First-principles data

Ag2 S6 Ta3 Te1 (Amm2) by r²SCAN → optical dielectric constant (real part, 633 nm) 9.3, ε″(633 nm) 9.8
Al2 Ca3 Ni4 (C2/m) by r²SCAN → average partial charge on calcium by Bader partitioning 1.32 e, average partial charge on nickel by Bader partitioning -1.54 e, average partial charge on aluminum by Bader partitioning 1.09 e
Rb2KCrOF5 (Fmm2) by r2SCAN+U → energy above the convex hull 74 meV/atom, density ρ 3.66 g/cm3
ordered Mg$_{0.6}$Zn$_{0.4}$O (C2/m) by HSE → calculated direct gap E$_{g}$,dir 4.820 eV, hole effective mass (harmonic mean over directions) 0.938 m_0
double perovskite Ca$_{2}$TiSiO$_{6}$ by r²SCAN → electron DOS mass m$_{de}$ 3.9 m_0, effective density of states for electrons at room temperature 1.9e+20 cm⁻³, energy offset of the second conduction band from the first 0.00 eV, hole effective mass m$_{h}$* 1.7 m_0, valence band DOS mass 4.5 m_0, valence band effective density of states N$_{v}$ at room temperature 2.4e+20 cm⁻³
Li4 O5 Te1 (P-1) by r²SCAN → formation energy from the elements -1.91 eV per atom
Al3 Ir2 Y2 (C2/m) by r²SCAN → shear elastic modulus 55.2 GPa, elastic modulus 143 GPa, Poisson's ratio ν 0.30, density ρ 7.98 g/cm3, inverse volume compressibility 113 GPa, universal anisotropy index (5G_V/G$_{R}$ + K$_{V}$/K$_{R}$ − 6) 1.0
Mn1 O6 Sn1 Te1 (P-31c) by r2SCAN+U → vibrational contribution to the free energy at 50 K 71 meV/atom, vibrational contribution to the free energy at 100 K 69 meV/atom, vibrational contribution to the free energy at 200 K 61 meV/atom, vibrational contribution to the free energy at 298 K 46 meV/atom, vibrational contribution to the free energy at 600 K -36 meV/atom, vibrational contribution to the free energy at 1000 K -199 meV/atom
YMgPd4Zn2 (R-3m) by r²SCAN → atomic volume 16.4 A^3/atom
Ge2 Mg2 Ni1 (C2/m) by r²SCAN → density of states at the Fermi energy 0.30 per eV per atom
In3Te2 (R-3m), at 2 GPa by r²SCAN → volume change -5.033 %
WNi (Cmcm) by HSE → lowest zone-center optical phonon frequency (negative if imaginary) 72.72 cm^-1
C$_{5}$H$_{16}$ClN$_{2}$O$_{4}$PPd (P-1) by r2SCAN+rVV10 → formation energy from the elements -0.59 eV per atom
Cl2 S2 Sm1 Y1 (Pmm2) by r2SCAN+rVV10 → m$_{e}$* 0.96 m_0
Mg2Zn5Se2Te5 (R3m) by r²SCAN → m$_{e}$* 0.18 m_0
C$_{20}$H$_{12}$CuN$_{2}$O$_{4}$ (C2/c) by r2SCAN+rVV10 → average partial charge on nitrogen by Bader partitioning -1.32 e, average partial charge on hydrogen by Bader partitioning 0.09 e, average partial charge on copper by Bader partitioning 1.15 e, average partial charge on carbon by Bader partitioning 0.26 e, average partial charge on oxygen by Bader partitioning -1.23 e
ordered BiGaSe$_{1.5}$Te$_{1.5}$ (R3m), constrained to the Bi$_{2}$Sb$_{2}$Se$_{3}$Te$_{3}$ lattice by rev-vdW-DF2 (remark: doubtful: the gap is so narrow that the bands may be crossed or inverted) → calculated direct gap E$_{g}$,dir 0.475 eV
Pt2 Sc1 Si2 (C2/m) by r²SCAN → density of states at the Fermi energy 0.31 per eV per atom
Pd2 Si3 Y3 (Cmcm), dilute P dopant by r²SCAN (remark: it replaces Si; with a chemical potential of -1.31 eV for the replaced atom) → enthalpy of solution from the pure element -2.44 eV
Cl11 N1 Re2 S2 (C2/c) by r2SCAN+rVV10 → m$_{h}$ at 13° to the (001) plane normal 21 m_0
Cd1 P2 Rb4(0001) (R-3m) by HSE06, as a correction to r2SCAN+rVV10 → surface HSE06-calculated ionization energy (IE) 2.62 eV, E$_{vac}$ − E$_{CBM}$ (HSE06, most stable face) 1.29 eV
Au2 Y1 Zn2 (I4/mmm) by r²SCAN → shortest Au–Zn distance 2.64 angstrom, shortest Y–Au distance 3.08 angstrom
Al1 Ru3 Sc4 (P4/mmm) by r²SCAN → optical dielectric constant (real part, 633 nm) 2.3, ε″(633 nm) 18
Cl6 In1 Mg1 Tl1 (P312) by r²SCAN → lowest zone-center optical phonon frequency (negative if imaginary) 39.99 cm^-1
As1 Ga1 Y2 (Cmcm) by r²SCAN → unscreened intraband plasma energy 2.75 eV, lowest of the three principal unscreened plasma energies 1.18 eV, position of the lowest plasmon resonance 15.05 eV, opaque-surface solar absorptance α$_{sol}$ 59 %, luminous transmittance of a 10 nm thick film 34 %, hyperbolic bandwidth 0.18 eV
Cd1 Cu1 Mn2 (F-43m), constrained to the Mn$_{2}$CuIn lattice by DFT-LDA → net spin moment 0.06 Bohr magnetons per atom
NaPH2Se2 (C2/m) by r2SCAN+rVV10 → energy above the convex hull 6 meV/atom, E$_{coh}$ 2.89 eV per atom, density ρ 2.99 g/cm3
Ba3Fe2O8 (C2/m) by r2SCAN+U → net spin moment 0.00 Bohr magnetons per atom
Ag2 Al1 F7 Ni1 (Imma) by r2SCAN+U (remark: has imaginary modes; without LO-TO splitting) → top zone-centre optical mode 618 cm^-1
F1 K5 La4 O16 Si4 (I-4) by r²SCAN → elastic stiffness constant C$_{11}$ 160 GPa, elastic stiffness constant C$_{12}$ 63.2 GPa, elastic stiffness constant C$_{13}$ 57.1 GPa, elastic stiffness constant C$_{33}$ 154 GPa, elastic stiffness constant C$_{44}$ 37.2 GPa, elastic stiffness constant C$_{66}$ 32.9 GPa
amorphous Zr$_{0.8}$La$_{0.2}$O$_{1.9}$ in contact with 4H-SiC by r2SCAN with hybrid band edges (remark: a learned potential made the glass) → valence-band edge of 4H-SiC above that of Zr$_{0.8}$La$_{0.2}$O$_{1.9}$ 2.169 eV
As1 Ca3 Cl3 (Pm-3m), vacancy on the calcium sublattice (V$_{\mathrm{Ca}}$), at the chemical potential limit most favorable to the defect by r2SCAN+rVV10 with HSE06 band edges (remark: further charges may be stable) → defect formation energy ΔH$_{D}$,q (q = -1, E$_{F}$ = E$_{V}$) 3.04 eV, defect formation energy ΔH$_{D}$,q (q = -2, E$_{F}$ = E$_{V}$) 4.54 eV